Cu3Ir2La3 (space group Cmcm) / DFT-r2SCAN / states at the Fermi level per eV per atom of its element (La 5d): 0.74 / states at the Fermi level per eV per atom of its element (La 4f): 0.064 / states at the Fermi level per eV per atom of its element (Ir 5d): 0.34 / states at the Fermi level per eV per atom of its element (Cu 3d): 0.10
BaAuGa2 (space group Cmcm), (001) surface, 3.6 Å film / DFT-r2SCAN / calculated band gap: 0.00 eV
AgPd2Ca6 (space group Immm) / DFT-r2SCAN / electrons per atom (filled shells, Pd 4d): 9.7 / band centre from the Fermi level (filled shells, Pd 4d): -3.01 eV / electrons per atom (filled shells, Ag 4d): 9.9 / band centre from the Fermi level (filled shells, Ag 4d): -4.75 eV
Ga4Pt5Y2 (space group Fmmm) / DFT-r2SCAN / colour CIELAB (L*): 76 / colour CIELAB (a*): 1 / colour CIELAB (b*): 6 / colour CIELAB (C*): 6
Cr5AlS8 (space group F-43m) / DFT-r2SCAN / Curie temperature: 456 K / mean field temperature: 658 K / Curie Weiss temperature: 648 K / magnon bandwidth: 166 meV / spin wave stiffness: 180 meV Å² / exchange stiffness: 4.8 pJ/m
Ga2HgCaBr8 (space group R-3) / r²SCAN+rVV10 / electron density of states mass: 4.6 m_e / effective density of conduction states at 300 K: 2.5e+20 per cm³ / distance to the next conduction band: 0.01 eV / hole mass: 7.9 m_e / hole density of states mass: 14 m_e / effective density of valence states at 300 K: 1.3e+21 per cm³
Pd3Au12In (space group P4/mmm) / DFT-r2SCAN / interband ε2 (3 eV): 8.1 / interband ε2 (5 eV): 5.3
CoMn3V2Si2 (space group R3m) / DFT-r2SCAN / shear modulus: 165 GPa / Young's modulus: 411 GPa / Poisson ratio: 0.25 / density: 7.23 g/cm³ / hydrostatic bulk modulus: 271 GPa / universal anisotropy index: 0.00
TlKBr2 (space group P4/mmm) / DFT-PBEsol / bulk modulus: 18 GPa
ScBa3Te2O9 (space group P-3m1) / DFT-r2SCAN / absorption of a small sphere in water (400 to 700 nm): 5.1 μm²/μm³ / absorption of a small sphere in water (700 to 1350 nm): 1.8 μm²/μm³
Ge8Se7S (space group P-1), S vacancy, in the growth that favours it most / r²SCAN+rVV10 with HSE06 band edges (remark: further charges may be stable) / formation energy with Fermi level at valence band top (charge +2): 1.02 eV / formation energy with Fermi level at valence band top (charge +1): 1.50 eV / formation energy with Fermi level at valence band top (charge 0): 1.86 eV / formation energy with Fermi level at valence band top (charge -1): 2.67 eV / formation energy with Fermi level at valence band top (charge -2): 3.65 eV
Sn2GaRh4Y (space group R-3m) / DFT-r2SCAN / states at the Fermi level: 0.53 per eV per atom
Sc8C4S2TeSe (space group Imm2) / DFT-PBEsol / formation energy: -1.24 eV per atom
TlTi2C MAX phase, (0001) face, outermost layer Ti, subsurface C and, on the other side, outermost layer Tl, subsurface Ti / DFT-r2SCAN / mean surface energy: 1.83 J/m² / mean tensile surface stress averaged over directions: 1.8 N/m
Sc3RuGa2 (space group P4/mmm) / DFT-r2SCAN (remark: metallic, and in good metals electrons carry most of the heat) / bulk over shear modulus: 1.69 / longitudinal sound speed: 5.65 km/s / transverse sound speed: 3.25 km/s / mean sound speed: 3.61 km/s / Debye temperature: 411 K / minimum lattice thermal conductivity: 0.99 W/(m K)
ZrNbAg2Ge4 (space group P4mm) / DFT-r2SCAN / nearest neighbours (Ag–Ag): 2.68 Å / nearest neighbours (Ge–Ge): 2.68 Å / nearest neighbours (Ag–Ge): 2.74 Å / nearest neighbours (Nb–Ge): 2.78 Å / nearest neighbours (Zr–Ge): 2.79 Å